Computed values

orthorhombic Ho$_{3}$Pt (space group Pnma) / DFT (r2SCAN) / net spin magnetic moment with spin-orbit coupling, excluding 4f moments: 0.48 μB per formula unit